Simulation summary

crystal & space group & functional & result \\
\hline
Hg2S2O7 & P2, monoclinic & r²SCAN & density 4.65 g/cm3; energy relative to the most stable decomposition products 34 meV atom⁻¹; E_coh per atom 3.49 eV per atom \\
ordered In0.5Ga1.5Se3 & P-3m1, trigonal & r²SCAN+rVV10 & density 5.59 g/cm3; energy relative to the most stable decomposition products 168 meV atom⁻¹; E_coh per atom 3.32 eV per atom; Fermi-level density of states 0.37 per eV per atom \\